Calculated properties

HSE predicts that rhombohedral Al3La2Pt (No. 166) (at a pressure of 2 GPa) has a mean density of states in a window of roughly ±0.2 eV centred on EF of 0.426 states/eV per atom.
HSE predicts that orthorhombic AgCu3Nb6 (No. 38) has a mean density of states in a window of roughly ±0.2 eV centred on EF of 0.456 states/eV per atom.
r²SCAN predicts that cubic InNiTi6 (No. 200) (at a pressure of 1.5 GPa) has a mean density of states in a window of roughly ±0.2 eV centred on EF of 1.085 states/eV per atom.
MS-PBEl predicts that tetragonal GeLaMg2Sn (No. 107) has a mean density of states in a window of roughly ±0.2 eV centred on EF of 0.442 states/eV per atom.
SCAN+rVV10 predicts that a tetragonal AlCoIrPt(110) slab (No. 99) (t_film = 7.8 Å) has a mean density of states in a window of roughly ±0.2 eV centred on EF of 0.634 states/eV per atom, a spin polarisation near the Fermi level of -40.43 % and a maximum spin magnetic moment on a single atom of 2.115 Bohr magnetons.
GGA-PBEsol gives SrPdIrGe2 (I-4m2) a mean density of states in a window of roughly ±0.2 eV centred on EF of 0.575 states/eV per atom, a GH of 36.08 GPa, an E_VRH of 95.36 GPa, an elastic tensor component C11 of 147.6 GPa, an elastic tensor component C12 of 39.80 GPa and an elastic tensor component C13 of 76.74 GPa.
v2-sregTM gives monoclinic Ag2Cd2Pt (No. 8) a mean density of states in a window of roughly ±0.2 eV centred on EF of 0.315 states/eV per atom.
r2SCAN+SOC predicts that orthorhombic GaRuTi (No. 74) (cell parameters taken from ScRuGa) has a mean density of states in a window of roughly ±0.2 eV centred on EF of 1.138 states/eV per atom.
r2SCAN+SOC gives Hf4InGeN2 (P-6m2) (on the lattice of Hf4InSnN2) a mean density of states in a window of roughly ±0.2 eV centred on EF of 0.363 states/eV per atom.
r2SCAN+SOC predicts that trigonal C3SiTiW (No. 156) has a mean density of states in a window of roughly ±0.2 eV centred on EF of 0.360 states/eV per atom.
rev-vdW-DF2 predicts that a sheet of FeCl2 (two layers, parallel, Cl over Cl) has a mean density of states in a window of roughly ±0.2 eV centred on EF of 0.800 states/eV per atom, a spin polarisation near the Fermi level of -100 %, a maximum spin magnetic moment on a single atom of 3.498 Bohr magnetons and an adhesion energy between the two layers of 0.162 J/m2.
r²SCAN gives tetragonal AgNiSc2 (No. 123) a mean density of states in a window of roughly ±0.2 eV centred on EF of 0.721 states/eV per atom, a Fermi-surface average of vF of 4.736 10⁵ m/s, a ħω_p (directional average) of 5.585 eV, an intraband plasma frequency ωp (E ∥ ab) of 5.591 eV, a free-carrier plasma energy in the c direction of 5.571 eV and an orientation-averaged ρλ product of 8.801 10⁻¹⁶ Ω m².